Calculated properties

## NbFe$_{8}$Al$_{3}$ (P3m1)
r²SCAN results
first-neighbor distance r(Fe–Fe): 2.37 angstrom
nearest-neighbour bond length d(Fe–Al): 2.75 angstrom
nearest-neighbour bond length d(Nb–Fe): 2.80 angstrom

## La2NiAs (Cmcm)
r²SCAN+rVV10 results
first-neighbor distance r(Ni–Ni): 2.40 angstrom
nearest-neighbour bond length d(La–Ni): 2.91 angstrom
nearest-neighbour bond length d(La–As): 2.99 angstrom